Computed values

## orthogersdorffite (NiAsS), (100) face, 8.4 Å thin film
PBEsol+DMFT results
electronic heat capacity coefficient γ: 5.466 mJ/(mol K²)

## CrNi6Rh2 (C2/m)
DFT (r2SCAN) results
energy above hull: 50 meV/atom
cohesive energy: 4.70 eV/atom
states at Fermi level: 1.03 per eV per atom
unenhanced Sommerfeld coefficient: 21.78 mJ/(mol K²)
density: 9.70 g/cm³

## ZrNiSi2 (P4/nmm)
DFT (PBEsol) results
lowest optical phonon at the zone centre (negative if imaginary): 147.8 cm⁻¹
mean linear thermal expansion coefficient at 300 K: 8.578 10⁻⁶/K
mean Grüneisen parameter at 300 K: 1.469
heat capacity at constant pressure at 300 K: 91.12 J/(mol K)
entropy at 298.15 K: 99.60 J/(mol K)

## a-W–Ni–N (49 at.% W, 30 at.% Ni and 21 at.% N)
DFT (r2SCAN) results
remark: a learned potential made the glass
states at Fermi level: 0.60 per eV per atom
bare Sommerfeld coefficient: 1.7 ×10⁻⁴ k_B/K per atom

## Au6Ge2Bi (C2/m)
DFT (r2SCAN) results
energy above hull: 78 meV/atom
cohesive energy: 3.32 eV/atom
states at Fermi level: 0.35 per eV per atom
unenhanced Sommerfeld coefficient: 7.47 mJ/(mol K²)
density: 13.9 g/cm³
formation energy with spin-orbit coupling: 0.085 eV/atom

## YCo4Sn6 (I-42m)
PBEsol+DMFT results
electronic heat capacity coefficient γ: 21.84 mJ/(mol K²)

## MgNi6Si6 (P6/mmm)
DFT (r2SCAN) results
energy above hull: 65 meV/atom
cohesive energy: 4.83 eV/atom
states at Fermi level: 0.36 per eV per atom
unenhanced Sommerfeld coefficient: 10.9 mJ/(mol K²)
density: 5.84 g/cm³

## Sr6ZnN (C2/m)
r2SCAN+rVV10 results
energy above hull: 71 meV/atom
cohesive energy: 2.51 eV/atom
states at Fermi level: 0.64 per eV per atom
unenhanced Sommerfeld coefficient: 12.16 mJ/(mol K²)
density: 3.19 g/cm³

## TaV2N3 (R32)
PBEsol+DMFT results
electronic heat capacity coefficient γ: 1.128 mJ/(mol K²)

## SrMg3Au3 (P63/m)
DFT (r2SCAN) results
energy above hull: 80 meV/atom
cohesive energy: 3.03 eV/atom
states at Fermi level: 0.28 per eV per atom
unenhanced Sommerfeld coefficient: 4.69 mJ/(mol K²)
density: 7.72 g/cm³
formation energy with spin-orbit coupling: -0.577 eV/atom

## SmMg2H7 (P41212)
DFT (r2SCAN) results
vibrational entropy (50 K): 9 J/(mol K)
vibrational entropy (100 K): 30 J/(mol K)
vibrational entropy (200 K): 72 J/(mol K)
vibrational entropy (298 K): 108 J/(mol K)
vibrational entropy (600 K): 211 J/(mol K)
vibrational entropy (1000 K): 316 J/(mol K)

## Mn2Pd4InSn (R-3m)
DFT (r2SCAN) results
energy above hull: 0.0 meV/atom
cohesive energy: 4.11 eV/atom
states at Fermi level: 0.37 per eV per atom
unenhanced Sommerfeld coefficient: 6.96 mJ/(mol K²)
density: 9.82 g/cm³
formation energy with spin-orbit coupling: -0.545 eV/atom

## HfZrO4 (P21/m)
PET-OMAD-S (machine-learned potential) results
lowest optical phonon at the zone centre (negative if imaginary): 86.83 cm⁻¹
mean linear thermal expansion coefficient at 300 K: 6.965 10⁻⁶/K
mean Grüneisen parameter at 300 K: 1.229
heat capacity at constant pressure at 300 K: 114.00 J/(mol K)
entropy at 298.15 K: 109.32 J/(mol K)

## BaSc2S4 (Pnma)
DFT (r2SCAN) results
isochoric heat capacity (50 K): 34.3 J/(mol K)
isochoric heat capacity (100 K): 93.1 J/(mol K)
isochoric heat capacity (200 K): 144.9 J/(mol K)
isochoric heat capacity (298 K): 159.6 J/(mol K)
isochoric heat capacity (600 K): 170.8 J/(mol K)
isochoric heat capacity (1000 K): 172.9 J/(mol K)

## BiSc3Te2 (Immm)
r2SCAN+rVV10 results
energy above hull: 49 meV/atom
cohesive energy: 4.52 eV/atom
states at Fermi level: 0.62 per eV per atom
unenhanced Sommerfeld coefficient: 8.70 mJ/(mol K²)
density: 6.45 g/cm³
formation energy with spin-orbit coupling: -1.143 eV/atom

## Nb (Im-3m), -1.5% uniaxial strain along [001]
PBEsol+DMFT results
electronic heat capacity coefficient γ: 3.872 mJ/(mol K²)
experiment: unstrained Nb (bcc, Im-3m): Sommerfeld coefficient 7.8 mJ/(mol K²)

## La3CuZn2 (P4/mmm)
DFT (r2SCAN) results
energy above hull: 21 meV/atom
cohesive energy: 3.36 eV/atom
states at Fermi level: 0.96 per eV per atom
unenhanced Sommerfeld coefficient: 13.56 mJ/(mol K²)
density: 6.57 g/cm³

## a-IGTO (Sn:In:Ga = 48:30:22)
r2SCAN+rVV10 results
remark: a learned potential made the glass
vibrational entropy at 300 K: 2.47 k_B per atom
zero-point energy: 66.8 meV/atom

## AlNi2Cu5 (C2/m)
PBEsol+DMFT results
electronic heat capacity coefficient γ: 9.136 mJ/(mol K²)

## SrMg4Ga4 (P42/nmc)
DFT (r2SCAN) results
energy above hull: 79 meV/atom
cohesive energy: 2.46 eV/atom
states at Fermi level: 0.31 per eV per atom
unenhanced Sommerfeld coefficient: 6.57 mJ/(mol K²)
density: 3.76 g/cm³

## Co2RuIr (I-4m2)
DFT (r2SCAN) results
energy above hull: 144 meV/atom
cohesive energy: 5.60 eV/atom
states at Fermi level: 1.14 per eV per atom
unenhanced Sommerfeld coefficient: 10.72 mJ/(mol K²)
density: 13.68 g/cm³
formation energy with spin-orbit coupling: 0.112 eV/atom

## HfMn4Sn (F-43m)
DFT (r2SCAN) results
energy above hull: 61 meV/atom
cohesive energy: 3.84 eV/atom
states at Fermi level: 0.68 per eV per atom
unenhanced Sommerfeld coefficient: 9.60 mJ/(mol K²)
density: 9.05 g/cm³
formation energy with spin-orbit coupling: -0.085 eV/atom

## Mg3Ni2IrIn3 (P-62m)
DFT (r2SCAN) results
energy above hull: 104 meV/atom
cohesive energy: 3.38 eV/atom
states at Fermi level: 0.42 per eV per atom
unenhanced Sommerfeld coefficient: 8.91 mJ/(mol K²)
density: 7.87 g/cm³
formation energy with spin-orbit coupling: -0.185 eV/atom

## CoPdSe4 (P21/c)
DFT (r2SCAN) results
energy above hull: 45 meV/atom
cohesive energy: 3.44 eV/atom
states at Fermi level: 0.46 per eV per atom
unenhanced Sommerfeld coefficient: 6.48 mJ/(mol K²)
density: 7.09 g/cm³

## Sr2LaGaS5 (P21/c)
PET-MAD, harmonic, at constant volume, on a structure that the potential relaxed and DFT didn't results
harmonic heat capacity at 298 K by a learned potential: 208.8 J/(mol K)

## amorphous zirconium tantalum aluminum lutetium oxide (Ta/(Zr+Ta+Al+Lu) = 0.21, Al/(Zr+Ta+Al+Lu) = 0.17, Lu/(Zr+Ta+Al+Lu) = 0.07)
r2SCAN+rVV10 results
remark: a learned potential made the glass
vibrational entropy at 300 K: 2.23 k_B per atom
zero-point energy: 72.0 meV/atom

## La2IrPd3As4 (P-4m2)
DFT (r2SCAN) results
energy above hull: 105 meV/atom
cohesive energy: 4.81 eV/atom
states at Fermi level: 0.34 per eV per atom
unenhanced Sommerfeld coefficient: 8.1 mJ/(mol K²)
density: 9.29 g/cm³
formation energy with spin-orbit coupling: -0.927 eV/atom

## ScHfPt4Ga2 (P-6m2)
DFT (r2SCAN) results
energy above hull: 11 meV/atom
cohesive energy: 5.94 eV/atom
states at Fermi level: 0.45 per eV per atom
unenhanced Sommerfeld coefficient: 8.56 mJ/(mol K²)
density: 13.93 g/cm³
formation energy with spin-orbit coupling: -1.075 eV/atom

## Li3Ba2NbN4 (C2/c)
DFT (r2SCAN) results
vibrational entropy (50 K): 26 J/(mol K)
vibrational entropy (100 K): 74 J/(mol K)
vibrational entropy (200 K): 163 J/(mol K)
vibrational entropy (298 K): 236 J/(mol K)
vibrational entropy (600 K): 388 J/(mol K)
vibrational entropy (1000 K): 510 J/(mol K)

## Ti6Ta2Nb (Ibam)
DFT (r2SCAN) results
energy above hull: 86 meV/atom
cohesive energy: 5.52 eV/atom
states at Fermi level: 0.96 per eV per atom
unenhanced Sommerfeld coefficient: 20.43 mJ/(mol K²)
density: 7.72 g/cm³
formation energy with spin-orbit coupling: 0.084 eV/atom

## NbVS4 (C2/m)
PBEsol+DMFT results
electronic heat capacity coefficient γ: 26.808 mJ/(mol K²)

## Pb (Fm-3m)
PET-OMAD-S (machine-learned potential) results
mean linear thermal expansion coefficient at 300 K: 31.66 10⁻⁶/K
mean Grüneisen parameter at 300 K: 2.692
heat capacity at constant pressure at 300 K: 26.75 J/(mol K)
entropy at 298.15 K: 65.16 J/(mol K)
experiment: linear thermal expansion coefficient 29.3 10⁻⁶/K (fcc, 293 K), Grüneisen parameter 2.7 (close-packed), heat capacity 26.8 J/(mol K) (fcc, 293 K), standard entropy 15.51 cal/(mol K) (fcc, 298 K)